Calculated properties

ordered Cd0.5Hg0.5S (space group P-4m2) by HSE03 (remark: doubtful: it includes the strain energy of another functional's geometry) => enthalpy of mixing ΔH_mix from the F-43m end members CdS and HgS 0.670 meV/atom